Calculated properties

ordered Ba$_{1.5}$Sr$_{0.5}$Sn [Ibam] was studied in DFT-r2SCAN, where its mean Bader charge (Ba) equals 1.13 e, its mean Bader charge (Sr) equals 1.23 e and its mean Bader charge (Sn) equals -2.30 e.
The (1 0 0) surface plane of ordered Ga$_{0.5}$Al$_{0.5}$Sb [Pca2$_{1}$] (t$_{film}$ = 15.0 Å) was studied in DFT-HSE06, where its computed band gap equals 0.7 eV.